Simulation summary

* orthorhombic Sr-Ga-Sn compound Sr2GaSn3 (space group Pmm2): r2SCAN EFG tensor eigenvalue Vzz for Ga -4.36 ×10²¹ V/m², asymmetry parameter of the electric field gradient at Ga 0.07, absolute value of eQV_zz/h at the gallium nucleus 18.0 MHz, Ga NQR frequency ν_NQR (highest line) 9.02 MHz